When Ni₅O₁₂Te₂ (space group C2) is calculated with HSE06, the theoretical electronic band gap is 1.75 eV.

We ran r²SCAN + SOC on conduction electrons in BaF₅Sb (space group Pbcm) and found that its thermoelectric power (TEP) at 900 K with doping of 1e+18 per cubic centimetre is -675 μV/K, its thermoelectric power (TEP) at 900 K with doping of 1e+19 per cubic centimetre is -477 μV/K, its thermoelectric power (TEP) at 900 K with doping of 1e+20 per cubic centimetre is -286 μV/K and its thermoelectric power (TEP) at 900 K with doping of 1e+21 per cubic centimetre is -111 μV/K.

When BaCu₃Te₃ (space group P6₃/m) is calculated with r²SCAN+rVV10, the mean Bader atomic volume of barium is 25.1 Å^3, the mean Bader atomic volume of copper is 15.8 Å^3 and the mean Bader atomic volume of tellurium is 36.3 Å^3.

We ran r2SCAN on FeIrZn (space group Imm2) and found that its real relative permittivity (n² − k²) at 633 nm is 0.49 and its ε″(633 nm) is 23.

When Ir₃Rh₂W₃ (space group Immm) is calculated with r2SCAN, the volume per atom is 14.6 Å^3/atom.

We ran r2SCAN on O₇S₃Si₂Sm₄ (space group I4₁/amd) and found that its effective mass of electrons in the (001) plane is 2.9 m₀ and its electron effective mass along [001] is 1.1 m₀.

When AuHfNi₂Zn₃Zr₂ (space group Amm2) is calculated with r2SCAN, the real relative permittivity (n² − k²) at 633 nm is 8.1 and the ε″(633 nm) is 35.

When a random substitutional alloy of LaₓY₁₋ₓNbO₄ (x = 0.65) (space group C2/c) is calculated with r2SCAN, the mean nearest-neighbor La–O bond distance is 2.49 Å and the mean nearest-neighbor Y–O bond distance is 2.39 Å.

When BIrNSr (space group P4/nmm) is calculated with r2SCAN, the intraband plasma frequency is 5.10 eV, the root-mean-square Fermi velocity is 6.12 ×10⁵ m/s, the figure of merit ρ0λ is 13.7 ×10⁻¹⁶ Ω m², the smallest intraband plasma frequency is 0.46 eV, the max. plasma freq. is 6.24 eV and the product of resistivity and electron mean free path along the most favourable axis is 9.16 ×10⁻¹⁶ Ω m².

We ran r2SCAN on Ge₂MnZr₆ (space group P-62m) and found that its intraband plasma frequency is 2.52 eV, its root-mean-square Fermi velocity is 2.32 ×10⁵ m/s, its figure of merit ρ0λ is 19.4 ×10⁻¹⁶ Ω m², its smallest intraband plasma frequency is 1.91 eV, its max. plasma freq. is 3.44 eV and its product of resistivity and electron mean free path along the most favourable axis is 10.8 ×10⁻¹⁶ Ω m².

We ran r2SCAN on Cr₂W₃ (space group P4/mmm) and found that its resistivity × MFP, worst axis is 14.1 ×10⁻¹⁶ Ω m² and its spin polarization P of the electric current is -32 %.

We ran r2SCAN on Ba₈Cr₃N₈ (space group C2/m) and found that its density of states effective mass for electrons is 4.6 m₀, its NC (300 K) is 2.5e+20 cm^-3, its separation between the lowest conduction band and the next one of the same spin is 0.03 eV, its hole effective mass is 2.1 m₀, its density of states effective mass of holes is 2.7 m₀ and its effective density of states for holes at T = 300 K is 1.1e+20 cm^-3.

We ran PBEsol on Heusler Co₂SnTi and found that its Drude plasma energy ħω_p in the majority-spin channel is 2.7 eV, its Fermi-level DOS of majority-spin electrons is 0.25 per eV per atom, its λ (majority spin) is 0.21 and its electron–phonon transport coupling constant λtr for majority-spin carriers is 0.24.

We ran r2SCAN on a random substitutional alloy of (GaₓAl₁₋ₓ)₂O₃ (x = 0.75) (space group C2/m) and found that its volume per atom is 10.2 Å^3/atom.

We ran r2SCAN on GeMoSc (space group Pnma) and found that its electronic DOS at the Fermi energy is 0.45 per eV per atom.

When amorphous Nb61Si39 oxide is calculated with r²SCAN+rVV10 (remark: a learned potential made the glass; the cells have voids; this method failed its lab check; its conductivities tend to be low), the kAF (T = 300 K) is 0.655 W/m·K and the thermal diffusivity a (T = 300 K) is 0.363 mm²/s.